formula	symmetry	functional	remark	result
CuScTeSe	P21/m	HSE06	-	cell volume (8 atoms) 198.6 Å³
Ti3Nb3GeSi2	P-62m	MACE-MPA-0 (machine-learned potential)	-	unit cell volume (9 atoms) 142.5 Å³
Rb2IrBr5	P4/mmm	LDA	-	cell volume (8 atoms) 246.3 Å³
MgZn2Te3 (magnesium zinc telluride)	P31m	OFR2	-	unit cell volume 353.2 Å³; number of formula units Z 2
Ag3NbS3Te	R3m	HSE06	-	volume of the unit cell (hexagonal axes, 24 atoms) 710.1 Å³; volume per atom 29.59 Å³
CuAl2-type iron digermanide	-	SevenNet-l3i5 (machine-learned potential)	-	unit cell volume (12 atoms) 173.4 Å³; volume per atom 14.45 Å³
Ti2InN (titanium indium nitride)	P63/mmc	r2SCAN	-	unit cell volume 114.5 Å³; number of formula units Z 2; volume per atom 14.31 Å³
Fe2Co5Ni5	P4/mmm	r2SCAN	-	unit cell volume (Z = 1) 129.8 Å³
MnP-type tungsten phosphide	-	r2SCAN	-	volume of the conventional unit cell 116.3 Å³; number of formula units Z 4
InAl2P2Sb	Cm	r2SCAN	-	cell volume V (12 atoms) 298.0 Å³
TiVO4 (titanium vanadium oxide)	Cmmm	PBE	-	unit cell volume 124.6 Å³; number of atoms in the cell 12; volume per atom 10.38 Å³
Ra3MnS5 (radium manganese sulfide)	P63/m	r²SCAN+rVV10	-	unit-cell volume (18 atoms) 485.1 Å³
Ga3B3As4Sb2	P3m1	SCAN+rVV10	-	unit-cell volume 234.6 Å³; number of formula units Z 1
BiScSbO6	P-31c	r2SCAN	-	volume of the conventional unit cell (Z = 2) 232.7 Å³
Ba2SrSn3O9 (barium strontium tin oxide)	P4/mmm	PBEsol	-	unit-cell volume 207.4 Å³; number of formula units Z 1; volume per atom 13.83 Å³
V4NiPd2 intermetallic	Cmmm	r²SCAN+rVV10	-	cell volume V (14 atoms) 187.5 Å³
HfZrN2 (hafnium zirconium nitride)	C2/m	PBE	-	unit cell volume 191.1 Å³; number of atoms in the cell 16
C2H6N4NaO4P	C2/c	r²SCAN+rVV10	-	unit-cell volume (Z = 4) 677.5 Å³
CsK2TeCl	Cmcm	r²SCAN+rVV10	-	volume of the unit cell 860.0 Å³; number of formula units Z 4; volume per atom 43.00 Å³
Zr2PdNi3In2 intermetallic	P-4m2	SevenNet-0 (machine-learned potential)	doubtful: it relaxed to a cell whose proportions differ from the given one's by over 8%	volume of the unit cell 131.5 Å³; number of atoms in the cell 8
Cd7Zn2(OH)Se2S6Cl	Cmc21	HSE06+D3	-	cell volume 1798 Å³; number of atoms in the cell 80; volume per atom 22.48 Å³
TiTaWPt intermetallic	P4mm	vdW-DF2	-	volume of the unit cell (Z = 1) 70.22 Å³
Y3In2Al2GaN8	Cm	r2SCAN	-	unit cell volume 389.3 Å³; number of atoms in the cell 32
Tl2Sr3Pb2F12	Cm	r2SCAN	-	unit cell volume (Z = 2) 709.1 Å³